DFT results

Crystal	Method	Remark	Refractive index n at λ = 633 nm
amorphous In72Ga28 oxide	r2SCAN with HSE06's shift	a learned potential made the glass	2.076
amorphous 40.3ZnO–19.5Ga2O3–14.8In2O3–25.5ZrO2 (mol%)	r2SCAN with HSE06's shift	a learned potential made the glass	2.011
amorphous 56ZnO–24SiO2–20SnO2 (mol%)	r2SCAN with HSE06's shift	a learned potential made the glass	1.869
amorphous 83.5In2O3–16.5SnO2 (mol%)	r2SCAN with HSE06's shift	a learned potential made the glass	2.158
amorphous 50.3SnO2–19.8In2O3–29.9ZnO (mol%)	r2SCAN with HSE06's shift	a learned potential made the glass	2.084
amorphous 85.2In2O3–14.8HfO2 (mol%)	r2SCAN with HSE06's shift	a learned potential made the glass	2.132
amorphous 51.5ZnO–19.8Al2O3–28.7SnO2 (mol%)	r2SCAN with HSE06's shift	a learned potential made the glass	1.900
a-Si79H21 (density 2.191 g/cm³)	r2SCAN with HSE06's shift	a learned potential made the glass; this method failed a lab check: refractive index	3.891
amorphous In54Sn46 oxide	r2SCAN with HSE06's shift	a learned potential made the glass	2.112
amorphous Si63N26H11 at 2.630 g/cm³	r2SCAN with HSE06's shift	a learned potential made the glass; this method failed a lab check: refractive index	3.342
a-B47N30H23 (density 2.021 g/cm³)	r2SCAN with HSE06's shift	a learned potential made the glass; this method failed a lab check: refractive index	2.094